Formula, Space group, Case, Theory, Result
trigonal Pb2GeSi9, P3m1, -, WC, "near-Fermi-level density of states (DOS, window half-width ≈ 0.4 eV) 0.203 states/eV per atom"
trigonal VPt3Se6Te2, P3m1, -, rev-vdW-DF2, "near-Fermi-level density of states (DOS, window half-width ≈ 0.4 eV) 0.477 states/eV per atom; spin polarization P close to the Fermi level 45.55 %; maximum local spin moment 1.675 μB"
Mg2TaPd9, P4/mmm, "neutral Pd vacancy (site 3 of 4), 24-atom cell", r2SCAN-L, "near-Fermi-level density of states (DOS, window half-width ≈ 0.4 eV) 0.638 states/eV per atom"
tetragonal Ce3Ni2O6, I4/mmm, -, WC, "near-Fermi-level density of states (DOS, window half-width ≈ 0.4 eV) 1.370 states/eV per atom; spin polarization P close to the Fermi level 51.20 %; maximum local spin moment 0.512 μB"
trigonal Hf2TaSe4Te2, P3m1, "phosphorus incorporated on the tellurium sublattice (next to 3 Hf), 1/8 substitution", HSE06+D3(BJ), "near-Fermi-level density of states (DOS, window half-width ≈ 0.4 eV) 0.251 states/eV per atom"
hexagonal Mg6AuBi2, P-62m, "neutral magnesium-on-bismuth antisite defect, periodic cell with 27 atoms", GGA-PBEsol, "near-Fermi-level density of states (DOS, window half-width ≈ 0.4 eV) 0.310 states/eV per atom"
tetragonal Sr2Rh2GeSi, P4mm, "neutral silicon self-interstitial, periodic cell with 24 atoms", r²SCAN, "near-Fermi-level density of states (DOS, window half-width ≈ 0.4 eV) 0.406 states/eV per atom"
tetragonal MgY3Ag4, P4/mmm, "neutral vacancy on the silver sublattice, periodic cell with 32 atoms", r2SCAN+SOC, "near-Fermi-level density of states (DOS, window half-width ≈ 0.4 eV) 0.699 states/eV per atom"